LiTiPtAl intermetallic (P4/nmm, no. 129) by PBEsol+DMFT → electronic specific heat coefficient 4.252 mJ/(mol K²)
SrCo3Al2 (P6/mmm) by PBEsol+DMFT → electronic specific heat coefficient 67.08 mJ/(mol K²)